## NbZn2 (P6/mmm)
MACE-MPA-0 (machine-learned potential) results
remark: without LO-TO splitting
top optical phonon: 245 cm-1